DFT results

- La2Ni4Al3Si [P-4m2]: PBEsol+DMFT electronic specific heat coefficient 20.32 mJ/(mol K²)
- Cr2N2TiW [P4mm, tetragonal]: PBEsol+DMFT electronic specific heat coefficient 8.112 mJ/(mol K²)
- Hf2N4NbV [P-1, triclinic], P-1 order with 80% unlike pairs: PBEsol+DMFT electronic specific heat coefficient 3.344 mJ/(mol K²)
- PS2Ti2 [R-3m, rhombohedral], two-dimensional (2D) nanosheet, 1 layer: PBEsol+DMFT electronic specific heat coefficient 6.330 mJ/(mol K²)
- Ge2Hf2V [P4/mbm, tetragonal]: PBEsol+DMFT electronic specific heat coefficient 7.420 mJ/(mol K²)
- CMoN2Ta2 [Ama2, orthorhombic]: PBEsol+DMFT electronic specific heat coefficient 2.166 mJ/(mol K²)
- Ir5NbTa3 [Imm2, orthorhombic]: PBEsol+DMFT electronic specific heat coefficient 10.503 mJ/(mol K²)
- Ni3Sb2Sn2 [Cm, monoclinic], (010) surface plane, 4.0 Å film: PBEsol+DMFT electronic specific heat coefficient 8.568 mJ/(mol K²)
- CuRh2RuZr8 [I4/mmm, tetragonal]: PBEsol+DMFT electronic specific heat coefficient 19.85 mJ/(mol K²)
- CuNi2Ru [R3m, rhombohedral], (11-20) surface plane, 5.1 Å film: PBEsol+DMFT electronic specific heat coefficient 34.276 mJ/(mol K²)
- Ba2O6RuSr [R-3, rhombohedral]: PBEsol+DMFT electronic specific heat coefficient 55.39 mJ/(mol K²)
- LaCo2Pt3 [Cmmm]: PBEsol+DMFT electronic specific heat coefficient 81.54 mJ/(mol K²)
- Ni3Pd2Pt [R-3m, rhombohedral]: PBEsol+DMFT electronic specific heat coefficient 59.682 mJ/(mol K²)
- CoHf8RhRu2 [I4/mmm, tetragonal]: PBEsol+DMFT electronic specific heat coefficient 34.03 mJ/(mol K²)
- Ti3In [Pm-3m]: PBEsol+DMFT electronic specific heat coefficient 12.816 mJ/(mol K²)
- FePtRhV [Pmmm, orthorhombic], at 3 GPa: PBEsol+DMFT electronic specific heat coefficient 19.220 mJ/(mol K²)